Calculated properties

La4PdAu3 (space group Pmm2); r2SCAN; ε2^inter(3 eV) 7.5; ε2^inter(5 eV) 5.9
Mn3CoSi (space group P213); r2SCAN (remark: metallic, and in good metals electrons carry most of the heat); Pugh ratio (K/G) 1.50; longitudinal elastic wave velocity (vl) 6.05 km s⁻¹; shear sound velocity 3.59 km s⁻¹; average elastic wave velocity vm 3.98 km s⁻¹; Debye characteristic temperature 512 K; minimum lattice contribution to the thermal conductivity 1.4 W/(m K)
chalcopyrite silver gallium diselenide (space group I-42d), Ga-on-Ag antisite defect; r²SCAN+rVV10 with HSE06 band edges (remark: further charges may be stable); photoluminescence linewidth at 300 K for recombination of a valence-band hole with the defect in charge state +1 0.34 eV
Ti3S (space group I-4); r2SCAN; 450 nm reflectance 53 %; 550 nm reflectance 57 %; 633 nm reflectance 57 %; 650 nm reflectance 58 %
BaPa2N4 (space group Fd-3m); r²SCAN shifted to the HSE06 gap + SOC; photon energy at which the direct absorption coefficient reaches 10 μm⁻¹ 3.58 eV; α_direct at λ = 589 nm 0.00 per μm; ideal solar cell efficiency for a 0.5 μm thick absorber with direct absorption only 2.5 %
Ba3(PO4)2 (space group R-3m), (01-15) surface, ending in 3 O over O; r2SCAN; occupied surface-state energy relative to the VBM 0.31 eV; unoccupied surface-state position below the conduction band edge 0.80 eV; direction-averaged surface stress (tensile positive) 0.7 N/m
Tl3Cu3V2S8 (space group C2); r²SCAN shifted to the HSE06 gap; computed blueshift of the absorption onset from the bandgap 0.19 eV; photon energy at which the direct absorption coefficient reaches 10 μm⁻¹ 2.47 eV; α_direct at λ = 589 nm 0.00 per μm; ideal solar cell efficiency for a 0.5 μm thick absorber with direct absorption only 16.3 %
rutile TiO2 (space group P42/mnm), (100) surface; r2SCAN; adsorption energy of intact CH4 (r²SCAN) -0.08 eV
Ca2MgN2 (space group C2/m), (001)-plane biaxial strain: +1%, cell clamped out of plane; r2SCAN; lowest optical-branch frequency at the BZ center (negative for an imaginary mode) 143.3 cm-1
VAgAu4 (space group Pmmm); r2SCAN; G-modulus 30.4 GPa; elastic modulus 84.8 GPa; Poisson's ratio 0.40; crystal density 15.3 g/cm3; bulk modulus of elasticity 133 GPa; Ranganathan–Ostoja-Starzewski anisotropy index 6.7
Fe8Co7Pd (space group Pm-3m); PBEsol; phonon-limited electrical resistivity at 300 K in the lowest-resistivity direction 3.00 uOhm cm; average transport spin polarization P (phonon scattering only) 96 %; abs(mean current spin polarization), e–ph scattering only 96 %; phonon-limited current spin polarization P, maximized over direction 96 %
V4MgC2Sb (space group P-6m2); PBEsol; lowest optical-branch frequency at the BZ center (negative for an imaginary mode) 80.65 cm-1; 300 K lattice-scattering resistivity in the basal plane 76.05 uOhm cm; 300 K lattice-scattering resistivity along c 81.14 uOhm cm; electron-phonon coupling parameter 0.742; electron MFP at 300 K 2.449 nm
Bi4Te3S3 (space group R3m), temperature: 600, bands: hse06, carriers: holes, doping: 19; AMSET without the carriers' screening of phonons (r²SCAN's bands fitted to HSE06's, without spin-orbit coupling); hole mobility at 600 K (AMSET) 30 cm²/(V s); hole drift mobility along the second-best axis at T = 600 K from AMSET 38 cm²/(V s); Fröhlich scattering fraction for holes in the impurity-free crystal at 600 K 92 %; Fröhlich scattering rate for holes in the pristine material at 600 K 109.8 per ps; hole drift mobility μ computed using AMSET at a carrier density of 10¹⁹ cm⁻³ and 600 K 26 cm²/(V s); p-type conductivity at p = 10¹⁹ cm⁻³ and 600 K (AMSET) 42 S/cm
Rb3NaMnCl6 (space group R-3m); r²SCAN+U+rVV10; main component Vzz of the EFG tensor at Cl 4.01 ×10²¹ V/m²; Cl-site field-gradient asymmetry parameter 0.04; unsigned quadrupole coupling constant (QCC) of Cl 7.92 MHz; max. NQR freq. (Cl) 3.96 MHz
Ca2NiPd3Ge4 (space group P-4m2); r2SCAN; number of electrons in occupied 4p states per Ge atom 3.1; centroid of the occupied Ge 4p PDOS (EF = 0) -3.27 eV
Ti2NbSe6 (space group C2/m); r²SCAN+rVV10; bulk modulus B0 37 GPa
amorphous Si60Al40 oxynitride with 22% N; r²SCAN+rVV10 (remark: a learned potential made the glass); mass per unit volume 2.826 g/cm3; Young's modulus E 136.230 GPa; average cation coordination 4.154; mean bond length 1.730 angstrom; formation energy per atom -2.564 eV/atom
BaEr2NiO5 (space group Immm); r²SCAN+U; formation energy from the elements -3.18 eV/atom
Mn2Au3Si (space group Fd-3m); r2SCAN; cell volume per atom 15.7 Å³ per atom
AmOI (space group P4/nmm); r²SCAN+rVV10; CIELAB lightness L* 45; a* value 1; CIELAB b* (+ yellow, − blue) -4; C* (CIELAB color) 4
B2SO6 (space group Ibam), calculated at 300 K; r2SCAN; lattice thermal conductivity κL in the a direction 7.8 W/(m K); κL along b 7.9 W/(m K); lattice thermal conductivity κl in the c direction 9.9 W/(m K)
LaCuFeO4(O2) (space group P1); r²SCAN+U; Pugh ratio (K/G) 2.53; longitudinal elastic wave velocity (vl) 4.80 km s⁻¹; shear sound velocity 2.44 km s⁻¹; average elastic wave velocity vm 2.74 km s⁻¹; Debye characteristic temperature 340 K; minimum lattice contribution to the thermal conductivity 0.94 W/(m K)
LiCrMo2O8 (space group P-1); r²SCAN+U; elastic constant C24 -10.3 GPa; elastic constant C25 3.1 GPa; elastic constant C26 -14.7 GPa; elastic constant C34 6.6 GPa; elastic constant C35 15.6 GPa; elastic constant C36 -16.4 GPa
wadeite-type Rb2TiSi3O9, holes; HSE06 + SOC; thermopower at 300 K for a doping level of 1e+18 cm⁻³ 745 μV/K; thermopower at 300 K for a doping level of 1e+19 cm⁻³ 547 μV/K; thermopower at 300 K for a doping level of 1e+20 cm⁻³ 349 μV/K; thermopower at 300 K for a doping level of 1e+21 cm⁻³ 162 μV/K